Computed values

compound, space group, method, result
Sn₂TiMg₂Se₈, P2₁2₁2₁, DFT (r2SCAN), cell volume V 1328 Å³; number of formula units Z 4
hexagonal tungsten carbide, -, hybrid DFT (HSE06), volume of the unit cell (2 atoms) 20.57 Å³
Bi₂AlIn, R3̄m, MACE-MPA-0 (machine-learned potential), "volume of the conventional unit cell (hexagonal axes, 12 atoms) 347.6 Å³"
AlGaIn₂N₄, Pm, DFT-PBE, unit cell volume 108.6 Å³; number of formula units Z 1; volume per atom 13.57 Å³
Zn3As2, I41/acd, r²SCAN+rVV10, volume of the conventional unit cell 3190 Å³; number of formula units Z 32
Sn₄AlCu₃Ca₂, P4̄m2, PET-OMat-S (machine-learned potential), unit-cell volume (Z = 1) 221.1 Å³; volume per atom 22.11 Å³
GaBNP, P6̄m2, r²SCAN+D3(BJ), cell volume V (Z = 1) 61.53 Å³
Fe₂OCl₄, P1̄, r²SCAN+U+rVV10, unit cell volume (Z = 1) 171.8 Å³
SnRb₂As₂O₆, R3̄m, r²SCAN+rVV10, "volume of the unit cell (hexagonal axes, Z = 3) 524.7 Å³"
Ga₂Sc₂YN₅, I4/mmm, DFT-PBEsol, volume of the conventional unit cell (Z = 2) 227.9 Å³
SbCuS₂, P3m1, revPBE, cell volume (4 atoms) 86.14 Å³; volume per atom 21.54 Å³
Al2NP, P-4m2, PET-OMAD-S (machine-learned potential), cell volume V (Z = 1) 59.10 Å³
V₂GaInO₆, P6̄m2, r²SCAN+U, unit cell volume (10 atoms) 113.6 Å³
LiYS2, I41/amd, PET-OMAD-S (machine-learned potential), cell volume (Z = 4) 317.6 Å³
TaVO₄, Cmc2₁, CHGNet 0.3.0 (machine-learned potential), cell volume V (Z = 4) 293.9 Å³
Lu10Mn12CuC18, I-43m, DFT (r2SCAN), unit cell volume 988.9 Å³; number of formula units Z 2